First-principles data

BiSbSTe2 (No. 160) was studied in r2SCAN+rVV10, where its cell volume (hexagonal axes, 15 atoms) equals 463.7 Å³ and its volume per atom equals 30.91 Å³. Within HSE06, SrMg2Ta2O8 (No. 160) is found to have a unit cell volume (hexagonal axes, 39 atoms) of 545.1 Å³. Cs2PbO3 (Cmc21) was studied in PBE, where its cell volume (24 atoms) equals 566.7 Å³. Mg3Sc2Al8Te8S10 (R-3m) was studied in HSE06+D3, where its cell volume (hexagonal axes, 93 atoms) equals 2273 Å³. NaSc(SeO3)2 (No. 62) was studied in BLYP, where its unit cell volume equals 627.2 Å³ and its number of formula units Z equals 4. VSi (No. 198) was studied in r2SCAN, where its volume of the unit cell (8 atoms) equals 104.6 Å³ and its volume per atom equals 13.07 Å³. Mg2Cd5STe6 (R3m) was studied in PET-OMat-S (machine-learned potential), where its unit cell volume (hexagonal axes, 42 atoms) equals 1437 Å³. Al2B2P3Sb (No. 160) was studied in r2SCAN0, where its cell volume (hexagonal axes, Z = 3) equals 419.3 Å³. Within r2SCAN, Zr6PdBi2 (No. 189) is found to have a unit cell volume (9 atoms) of 204.8 Å³ and a volume per atom of 22.75 Å³. Within r2SCAN+rVV10, SmZnBi3 (No. 221) is found to have a volume of the conventional unit cell (5 atoms) of 152.3 Å³ and a volume per atom of 30.46 Å³. Within rVV10, cubanite (CuFe2S3) (Pnma) is found to have a unit-cell volume (24 atoms) of 437.8 Å³. manganese selenide (No. 36) was studied in PBEsol, where its volume of the conventional unit cell equals 184.6 Å³ and its number of atoms in the cell equals 8. K3CdH5 (No. 140) was studied in PBEsol, where its unit cell volume equals 654.0 Å³ and its number of formula units Z equals 4. Mg2ZnS2Se (No. 36) was studied in MS-B86bl (remark: doubtful: the cell isn't fully relaxed), where its unit-cell volume (24 atoms) equals 560.5 Å³ and its volume per atom equals 23.35 Å³. Within HSE06, BaSrTiS4 (P21/m) is found to have a unit cell volume (Z = 2) of 382.8 Å³. Within r2SCAN+rVV10, WMo2O8 (No. 164) is found to have a volume of the unit cell (Z = 1) of 165.7 Å³. MgAl2SeSTe2 (No. 1) was studied in PBEsol, where its cell volume V equals 192.4 Å³ and its number of atoms in the cell equals 7. Within PBEsol, SrIrO3 (No. 63) (remark: doubtful) is found to have a cell volume (Z = 4) of 241.2 Å³. Within PBEsol, BaTiAs2O8 (No. 164) is found to have a unit cell volume (Z = 1) of 182.2 Å³ and a volume per atom of 15.18 Å³. Within PBEsol, ScBi2O4I (No. 123) is found to have a unit cell volume (8 atoms) of 136.6 Å³. Within MACE-MPA-0 (machine-learned potential), Hg3Zn2Te5 (I-4m2) is found to have a volume of the unit cell of 680.8 Å³ and a number of atoms in the cell of 20. Within r2SCAN, Sn2PbBi2 (No. 139) is found to have a unit cell volume of 317.7 Å³ and a number of formula units Z of 2. A15 Nb3Rh was studied in LDA, where its unit cell volume (8 atoms) equals 130.8 Å³ and its volume per atom equals 16.36 Å³. LaYAl2 (Fm-3m) was studied in PET-OMat-S (machine-learned potential), where its conventional cell volume equals 406.6 Å³, its number of atoms in the cell equals 16 and its volume per atom equals 25.41 Å³. Sr2FeRuO6 (No. 225) was studied in PET-OMat-S (machine-learned potential), where its unit-cell volume (40 atoms) equals 496.3 Å³. 4H-silicon carbide (No. 186) was studied in rev-vdW-DF2, where its cell volume V equals 83.57 Å³, its number of formula units Z equals 4 and its volume per atom equals 10.45 Å³. Within MEAM (force field), MoPt (Pmma) is found to have a unit-cell volume of 59.22 Å³, a number of atoms in the cell of 4 and a volume per atom of 14.81 Å³. Within vdW-DF-cx, cubic CaTiO3 (Pm-3m) is found to have a unit-cell volume (Z = 1) of 57.00 Å³. Within r2SCAN, CaBeO2 (No. 19) is found to have a cell volume of 161.3 Å³ and a number of formula units Z of 4. Within r2SCAN, Ca2MgMoO6 (No. 14) is found to have a unit cell volume (Z = 2) of 229.8 Å³. Within PET-OMat-S (machine-learned potential), NbPd4 (No. 87) is found to have a unit cell volume (Z = 2) of 156.4 Å³. ZnBe15O16 (No. 156) was studied in r2SCAN, where its cell volume V equals 228.8 Å³ and its number of atoms in the cell equals 32.